First-principles data

With r2SCAN, we obtain for a neutral Au-on-V antisite in VAu3 (space group I4/mmm) (32-atom cell, Au-rich) a defect formation energy of 0.0 eV.
Calculations on a neutral In-on-Hf antisite defect (In_Hf) in tetragonal HfRu₂In (space group P4/mmm, tetragonal) (32-atom cell, chemical potentials of the pure elements) with r2SCAN yield a defect formation energy of 1.7 eV.
With N12, we obtain for the neutral Cu interstitial (Cuᵢ) in trigonal SrSnP₂O₈ (space group P3̄, trigonal) (36-atom cell, chemical potentials of the pure elements) a defect formation energy of 3.0 eV.
Calculations on a neutral In vacancy in In3GaP4 (space group P-43m) (In-rich) with r2SCAN (remark: ends as P on In's site beside a vacancy of P) yield a defect formation energy of 3.9 eV.
Calculations on a neutral Al-site vacancy (V_Al) in trigonal Sc₃CoAl₃Sn₂ (space group P31m, trigonal) (27-atom cell, chemical potentials of the pure elements) with HSE06 (remark: doubtful: it includes the strain energy of another functional's geometry) yield a defect formation energy of 2.1 eV.
With r2SCAN+SOC, we obtain for a neutral vanadium-on-Au antisite defect in tetragonal Nb₂VAu₂ (space group I4/mmm, tetragonal) (25-atom cell, chemical potentials of the pure elements) (remark: doubtful: it includes the strain energy of another functional's geometry) a defect formation energy of 1.1 eV.
Calculations on a neutral O-site vacancy (V_O) in orthorhombic Ba₄La₂Cu₆O₁₃ (space group Fmmm, orthorhombic) (Wyckoff 4a, (x, y, z) = (0, 0, 0), O-rich chemical potentials) with r2SCAN yield a defect formation energy of 1.2 eV.
With r2SCAN, we obtain for a neutral Ga-site vacancy (V_Ga) in D022 HfGa₃ (2b site (0, 0, 0.5), under Ga-rich conditions) a defect formation energy of 1.8 eV.
With r2SCAN, we obtain for a neutral Zn-on-La antisite defect (Zn_La) in tetragonal La₂Pt₄Zn₃Al (space group P4̄m2, tetragonal) (30-atom cell, chemical potentials of the pure elements) a defect formation energy of 3.2 eV.
With SCAN+rVV10, we obtain for a neutral Ge-on-Sn antisite in SnGe6Si (space group Amm2) (32-atom cell, from the pure elements) (remark: doubtful: it includes the strain energy of another functional's geometry) a defect formation energy of -0.3 eV.
With r2SCAN, we obtain for a neutral O-site vacancy (V_O) (6-fold site) in cubic Cd₆SnO₈ (space group Fm3̄m, cubic) (30-atom cell, chemical potentials of the pure elements) a defect formation energy of 3.5 eV.
Calculations on the neutral C interstitial (Cᵢ) in orthorhombic Nb₁₂InSb₃ (space group Pmmm, orthorhombic) (32-atom cell, chemical potentials of the pure elements) with MS0 (remark: doubtful: it includes the strain energy of another functional's geometry) yield a defect formation energy of 1.8 eV.